Computed values

compound, symmetry, case, theory, remark, result, experiment
InAlN2, Pmc21, "(010) surface, ending in InN over Al, from the bulk band edges", HSE06, -, surface electron affinity χ 3.35 eV, -
bilayer with WTeSe on top of PtSTe, -, -, r²SCAN+rVV10, -, binding energy per unit area 16.1 meV Å⁻²; interlayer separation 3.67 angstrom; interface dipole potential step 0.0726 eV, -
Sr2Pd3Au, R-3m, -, r2SCAN, -, imaginary part of the interband dielectric function at 0.5 eV 21; imaginary part of the interband dielectric function at 0.75 eV 25; imaginary part of the interband dielectric function at 1 eV 31; imaginary part of the interband dielectric function at 1.25 eV 27; imaginary part of the interband dielectric function at 1.5 eV 18; imaginary part of the interband dielectric function at 2 eV 22, -
NpTe3, Cmcm, -, r²SCAN+rVV10, -, N(EF) 0.28 per eV per atom, -
In3Ga4Sb4As3, R3m, +2.4% biaxial strain in the (0001) plane, HSE06, -, calculated band gap 0.00 eV, -
HfV2MoN2, Imm2, -, r2SCAN, -, DOS within ~0.4 eV of EF 0.589 states/eV per atom, -
Nb6SbTe, Pm-3, 121Sb Mössbauer spectrum, r2SCAN, -, Sb IS vs. InSb 3.40 mm/s; Sb quadrupole coupling constant 0.00 mm/s, -
Sr2Mg6Ga3, P-62m, -, r2SCAN, -, compression modulus 37 GPa, -
YMg4Ga2, P4_2/mnm, -, r2SCAN, -, Vzz at the Y nucleus 2.97 ×10²¹ V/m²; (Vxx − Vyy)/Vzz at the Y site 0.10; Vzz at the Mg nucleus 0.65 ×10²¹ V/m²; (Vxx − Vyy)/Vzz at the Mg site 0.89; absolute value of the nuclear quadrupole coupling constant of magnesium 3.14 MHz; highest pure quadrupole resonance frequency of magnesium 0.845 MHz, -
2H-AlN, -, [0001]–[1-100] shear strain: +0.75%, r²SCANh, -, calculated band gap 5.71 eV, "unstrained AlN (wurtzite, P63mc): band gap 6.02 eV (298 K)"
Aurivillius-phase Bi2W2O9, Pbcn, "V(Bi), optimal growth conditions for forming the defect", r²SCAN with HSE06 band edges, further charges may be stable, formation energy at the VBM for charge state +3 1.46 eV; formation energy at the VBM for charge state +2 2.02 eV; formation energy at the VBM for charge state +1 2.92 eV; formation energy at the VBM for charge state 0 4.60 eV; formation energy at the VBM for charge state -1 6.20 eV; formation energy at the VBM for charge state -3 8.08 eV, -
MnSi2B2O8, P321, "double counting: following, bands: pbesol, kelvin: 600", PBEsol+DMFT at 600 K, -, share of the density of states projected onto magnetic ions at the poorer gap edge in dynamical mean-field theory (0 if there is no gap or a wide band sets it) 76 %, -
MnFeO2(OH), Cmc21, -, r²SCAN+U+rVV10, -, E_form -1.65 eV/atom, -
NdCuIn, P-62m, -, r2SCAN, -, shortest Cu–In distance 2.77 angstrom; shortest Nd–Cu distance 3.06 angstrom, -
Cd5Se4S, I-4, -, r²SCAN+rVV10, -, rigidity modulus 15 GPa; Young's modulus E 41 GPa, -
GeTeS, P2_1/c, -, r²SCAN+D4, -, lattice thermal conductivity along the most conductive direction at 300 K (dispersion-corrected r2SCAN) 3.0 W/mK, -
Na0.5K0.5SbO3–Na0.5K0.5TaO3 heterointerface (substrate: Na0.5K0.5SbO3(001)), -, -, a dielectric-dependent hybrid with spin–orbit coupling, -, valence band lineup (Na0.5K0.5SbO3 measured from Na0.5K0.5TaO3) -0.397 eV; calculated band gap of Na0.5K0.5SbO3 2.577 eV; calculated band gap of Na0.5K0.5TaO3 4.019 eV, -
HfTiS4, P2/m, -, r²SCAN+rVV10 shifted to the HSE06 gap, -, "calculated absorption edge offset above Eg 0.19 eV; lowest photon energy with direct absorption coefficient α_dir ≥ 10 μm⁻¹ 1.86 eV; 589 nm absorption coefficient due to k-conserving transitions 19 per μm; ideal solar cell efficiency η (thickness L = 0.5 μm, direct absorption) 26.3 %", -
BaSrGe3, Cmmm, -, r2SCAN, -, V/N 31.0 Å³ per atom, -
CuBe2GaS4, I-42m, -, r2SCAN, -, rigidity modulus 52.0 GPa; Young's modulus E 131 GPa; Poisson's ratio 0.26; crystallographic density Dx 3.53 g/cm3; inverse volume compressibility 92.3 GPa; elastic anisotropy (universal index) 0.54, -
hexagonal ZnO(11-20)/orthorhombic BiGaO3(001) junction, -, -, r²SCAN+rVV10, -, interface separation energy 1.52 J/m2; minimum distance across the interface d_min 1.92 angstrom; interfacial dipole energy -0.391 eV, -
CuRu2(P2O7)2, P-1, evaluated at temperature T = 300 K, r2SCAN, -, median mean free path of heat carriers 23 nm; median group velocity of heat-carrying phonons 3.0 km/s; median lifetime of heat-carrying phonons 8.0 ps, -
Ca3Fe2O5Br2, I4/mmm, -, r²SCAN+U+rVV10, -, shortest Fe–O distance 1.88 angstrom; shortest Ca–O distance 2.39 angstrom; shortest Fe–Br distance 3.03 angstrom, -
BL Au2Se3O10, -, -, r²SCAN+rVV10, -, separation work 0.389 J/m2; shear-mode force constant per unit area 33.0 GPa/nm; interlayer gap d_gap (nucleus to nucleus) 0.291 angstrom, -